{"formula": "rhombohedral Cd4MgSTe4", "sg": "#160", "xc": "DFT (r2SCAN)", "electron effective mass [electron masses]": 0.15}
{"formula": "tetragonal CaMg14NiO16", "sg": "#123", "xc": "r²SCAN+U", "nearest neighbours (Mg–O) [Å]": 2.00, "nearest neighbours (Ni–O) [Å]": 2.11, "nearest neighbours (Ca–O) [Å]": 2.13}
{"formula": "tetragonal Nb3Si", "case": "absolute temperature 300 K", "xc": "DFT (r2SCAN)", "frequency below which heat is carried (50%) [cm-1]": 68, "frequency below which heat is carried (90%) [cm-1]": 133}
{"formula": "tetragonal Ca2CuIr3Si4", "sg": "#115", "xc": "DFT (r2SCAN)", "unscreened plasma energy of free electrons [eV]": 4.32, "least unscreened plasma energy over polarisations [eV]": 2.90, "lowest plasmon [eV]": 18.28, "plasmonic quality −ε1/ε2 at 633 nm": 1.2, "sunlight absorbed by an opaque piece [%]": 33, "daylight through a 10 nm film [%]": 42}
{"formula": "WTe3O12", "sg": "P-1", "xc": "DFT (r2SCAN)", "energy above hull [meV/atom]": 12, "cohesive energy [eV/atom]": 4.32, "density [g/cm³]": 6.68, "formation energy with spin-orbit coupling [eV/atom]": -1.248}
{"formula": "cubic La2O3(110)/Pd(110)", "xc": "r²SCAN+rVV10", "remark": "an idealized interface; this method failed its lab check", "inverse interface capacitance with relaxed ions [m²/F]": 0.9, "added equivalent oxide thickness with relaxed ions [Å]": 0.3}
{"formula": "cubic Cu3La3Sb4", "sg": "#220", "case": "vacancy on the Sb sublattice, growth conditions giving the lowest defect formation energy", "xc": "r²SCAN with HSE06 band edges", "formation energy with Fermi level at valence band top (charge -1) [eV]": 2.69, "formation energy with Fermi level at valence band top (charge -2) [eV]": 3.69}
{"formula": "monoclinic AcBi3S6 (101) surface", "sg": "#11", "xc": "r²SCAN+rVV10", "surface energy [J/m²]": 0.42}
{"formula": "trigonal Se3SiSn", "sg": "#162", "xc": "r²SCAN+rVV10", "exfoliation energy [meV/Å²]": 19.2, "exfoliation energy [meV/atom]": 73, "exfoliation energy from a better stacking [meV/Å²]": 20.1, "layer states at Fermi level [per eV per atom]": 0.50, "layer work function [eV]": 5.15}
{"formula": "FePt2Be", "sg": "I4/mmm", "case": "(112) surface", "xc": "DFT (r2SCAN)", "work function [eV]": 5.01}
{"formula": "orthorhombic PtSbSc2", "sg": "#38", "case": "Mössbauer signal from 121Sb nuclei", "xc": "DFT (r2SCAN)", "isomer shift against InSb (Sb) [mm/s]": 1.84, "quadrupole coupling (Sb) [mm/s]": 3.64, "field gradient Vzz (Sb) [×10²¹ V/m²]": -8.31, "field gradient's asymmetry (Sb)": 0.64}
{"formula": "Mn2Fe", "sg": "Cmcm", "xc": "DFT (r2SCAN)", "electrons per atom (filled shells, Mn 3d)": 5.7, "band centre from the Fermi level (filled shells, Mn 3d) [eV]": -2.87, "electrons per atom (filled shells, Fe 3d)": 6.8, "band centre from the Fermi level (filled shells, Fe 3d) [eV]": -2.56}